Computed values

PBEsol+U predicts that CuBi3O6 (space group P2/m) has a unit cell volume (10 atoms) of 143.9 Å³.

r²SCAN predicts that Mn₄C (manganese carbide) (space group Pm3̄m) has a volume of the conventional unit cell of 63.90 Å³ and a number of atoms in the cell of 5.

PET-OMAD-S (machine-learned potential) predicts that intermetallic Ta₂Re₄W (space group C2/m) has a volume of the unit cell (Z = 2) of 217.4 Å³.

r2SCAN+rVV10 predicts that cubic perovskite AgMgF₃ has a unit cell volume of 58.90 Å³, a number of formula units Z of 1 and a volume per atom of 11.78 Å³.

GGA-PBE gives BiGaO₃ (bismuth gallium oxide) (space group R3̄c) a unit cell volume (hexagonal axes) of 362.2 Å³ and a number of formula units Z of 6.

r²SCAN predicts that Ra₃Dy₄O₉ (radium dysprosium oxide) (space group R32) has a unit cell volume (hexagonal axes, Z = 3) of 840.5 Å³.

r²SCAN predicts that ScZrH6 (space group Pm-3) has a unit cell volume of 55.84 Å³, a number of atoms in the cell of 8 and a volume per atom of 6.980 Å³.

GGA-PBEsol gives In5AlGa2PAs7 (space group Pm) a unit-cell volume of 412.0 Å³ and a number of formula units Z of 1.

PET-OMat-S (machine-learned potential) gives Pd4Pt3 (space group Imm2) a unit cell volume of 215.3 Å³ and a number of atoms in the cell of 14.

TPSS predicts that intermetallic Mn₂CoNi (space group P4/mmm) has a unit cell volume (Z = 1) of 47.15 Å³.

r²SCAN predicts that intermetallic SrAl (space group R3̄m) has a unit cell volume (hexagonal axes, Z = 6) of 446.2 Å³ and a volume per atom of 37.18 Å³.

LDA predicts that Na2ZnTe2 (space group P21/c) has a volume of the unit cell of 547.1 Å³ and a number of formula units Z of 4.

MACE-MPA-0 (machine-learned potential) predicts that AuB (gold boride) (space group Fmmm) (remark: doubtful: it relaxed to a cell whose proportions differ from the given one's by over 8%) has a unit cell volume of 234.2 Å³, a number of atoms in the cell of 16 and a volume per atom of 14.64 Å³.

r2SCAN+SOC gives BaMg2Si2 (space group I4/mmm) a cell volume of 238.5 Å³, a number of formula units Z of 2 and a volume per atom of 23.85 Å³.

r2SCAN+rVV10 predicts that RbSnCl₃ (rubidium tin chloride) (space group Pnma) has a cell volume (Z = 4) of 627.8 Å³.

SevenNet-0 (machine-learned potential) predicts that double perovskite Cs2AgInBr6 (space group Fm-3m) has a cell volume V (Z = 4) of 1417 Å³ and a volume per atom of 35.43 Å³.

PET-OMat-S (machine-learned potential) predicts that Al₄TeSeP₂ (space group Fmm2) has a cell volume of 711.6 Å³ and a number of formula units Z of 4.

r²SCAN predicts that intermetallic Pd₂MnGa (space group I4/mmm) has a cell volume V of 117.0 Å³ and a number of atoms in the cell of 8.

r²SCAN gives Sr₅Fe₆O₁₈ (strontium iron oxide) (space group R3m) a unit cell volume (hexagonal axes, Z = 3) of 1068 Å³.

optB88-vdW gives Zn₃SeC₃ (space group P6̄m2) a unit cell volume (Z = 1) of 95.34 Å³ and a volume per atom of 13.62 Å³.

PET-OMat-S (machine-learned potential) predicts that intermetallic YHfTiIr₂ (space group F222) has a volume of the unit cell of 413.5 Å³, a number of formula units Z of 4 and a volume per atom of 20.67 Å³.

r²SCAN gives intermetallic HfZrPd₂ (space group Pmmm) a volume of the unit cell of 73.68 Å³ and a number of formula units Z of 1.

HISS predicts that Ba₂FeO₃ (barium iron oxide) (space group Immm) (remark: doubtful: it relaxed to a cell whose proportions differ from the given one's by over 8%) has a cell volume (12 atoms) of 208.2 Å³ and a volume per atom of 17.35 Å³.

r²SCAN predicts that La₂O₂Te (space group I4/mmm) has a unit cell volume (10 atoms) of 224.0 Å³ and a volume per atom of 22.40 Å³.